Computed values

1. monoclinic Rh1 Sn1 Y2 (P21/m, No. 11): DFT (r2SCAN) Rh-site Vzz -15.5 ×10²¹ V/m², EFG asymmetry parameter η at the Rh site 0.54, Sn-site Vzz 15.2 ×10²¹ V/m², EFG asymmetry parameter η at the Sn site 0.16
2. monoclinic Al1 Ga3 P3 Sb1 (Pm, No. 6), cell parameters taken from Ga3AlSbAs3: DFT (r2SCAN) lowest Γ-point phonon frequency excluding acoustic modes (imaginary reported as negative) 61.08 1/cm
3. glassy Al0.73Sc0.27Ox: r2SCAN+rVV10 (remark: a learned potential made the glass) density ρ 3.366 g/cm3, Young's modulus of elasticity 154.501 GPa, average cation CN 4.979, mean nearest-neighbour bond distance 1.913 Å, ΔE_form -3.375 eV atom⁻¹
4. corundum-type Mg4Ta2O9: DFT (r2SCAN) ratio of bulk to shear moduli (K/G) 1.90, speed of sound (longitudinal) 6.69 km s⁻¹, speed of sound (transverse waves) 3.72 km s⁻¹, mean acoustic wave velocity 4.14 km s⁻¹, θ_Debye 559 K, κL,min 1.6 W m⁻¹ K⁻¹
5. monoclinic Re2 Sc3 Si4 (C2/c, No. 15): DFT (r2SCAN) (remark: metallic, and in good metals electrons carry most of the heat) ratio of bulk to shear moduli (K/G) 1.74, speed of sound (longitudinal) 6.16 km s⁻¹, speed of sound (transverse waves) 3.52 km s⁻¹, mean acoustic wave velocity 3.91 km s⁻¹, θ_Debye 460 K, κL,min 1.1 W m⁻¹ K⁻¹
6. BL HfSeS: r2SCAN+rVV10 (remark: this method failed a lab check: work of separation) work of separation 0.276 J m⁻²
7. tetragonal As3 La2 Ni4 Pt1 (P-4m2, No. 115): DFT (r2SCAN) volume-normalized absorption cross section of a small nanosphere in water (400–700 nm) 18 μm²/μm³, volume-normalized absorption cross section of a small nanosphere in water (700–1350 nm) 5.8 μm²/μm³
8. tetragonal Ge1 Pd5 Ti1 (P4/mmm, No. 123): DFT (r2SCAN) N(EF) 0.30 per eV per atom
9. orthorhombic Ir3 Rh3 Ti2 (Pmmm, No. 47): DFT (r2SCAN) reflectance (λ = 450 nm) 67 %, reflectance (λ = 550 nm) 65 %, reflectance (λ = 633 nm) 62 %, reflectance (λ = 650 nm) 62 %
10. CaCu6Ga6 (Immm): DFT (r2SCAN) plasma frequency ωp 5.27 eV, r.m.s. Fermi speed 7.36 ×10⁵ m/s, ρ0λ product 13.9 ×10⁻¹⁶ Ω m², ωp,min 4.63 eV, maximum Drude plasma frequency 6.00 eV, best-axis ρλ 11.4 ×10⁻¹⁶ Ω m²
11. Sc2S3 (P-1): DFT (r2SCAN) electronic part of the relative permittivity (εel) 7.04, phonon contribution to the static permittivity 12.5, refractive index (RI) 2.65, optical anisotropy Δn 0.119, optical reflectivity at photon energies below Eg 0.205, optical polarizability 17.1 Å³ per formula unit
12. Li2CdGe (Fm-3m): DFT (r2SCAN) interband imaginary permittivity ε″ at 0.5 eV 29, interband imaginary permittivity ε″ at 0.75 eV 6.7, interband imaginary permittivity ε″ at 1 eV 3.3, interband imaginary permittivity ε″ at 1.25 eV 3.3, interband imaginary permittivity ε″ at 1.5 eV 12, interband imaginary permittivity ε″ at 2 eV 51